Computed values

r2SCAN+U+rVV10 run on Br2 Cr1 F1 In1 (P4/mmm, tetragonal) finished: E_form = -1.4 eV/atom
MS0 run on Au2 Ba2 Hf1 S5 (C2/m, monoclinic) (remark: doubtful: it includes the strain energy of another functional's geometry) finished: E_form = -1.3 eV/atom
r²SCAN run on Pd5GaSi (P4/mmm) finished: E_form = -0.6 eV/atom
r²SCAN run on Ca₂Ge (dicalcium germanide) (Pnma, orthorhombic) finished: E_form = -0.7 eV/atom
OFR2 run on PrPt2 (Fd-3m) finished: E_form = -1.1 eV/atom
r²SCAN run on Hf1 Pd1 Sc2 (P4/mmm, tetragonal) finished: E_form = -0.4 eV/atom
HSE06 run on Mn8 Ni7 O24 (P3, trigonal) finished: E_form = -1.5 eV/atom
r²SCAN run on Sc1 W2 (Fd3̄m, cubic) finished: E_form = 0.1 eV/atom
PBEsol run on Ta2 Ti1 W4 (C2/m, monoclinic) finished: E_form = 0.0 eV/atom
r2SCAN+rVV10 run on orthorhombic hydrogen chloride finished: E_form = -0.6 eV/atom
rev-vdW-DF2 run on wurtz-kesterite Li₂ZnSnSe₄ finished: E_form = -0.8 eV/atom
PBEsol run on Cu2 Mg1 O2 Se2 Sr2 (I4/mmm, tetragonal) finished: E_form = -1.7 eV/atom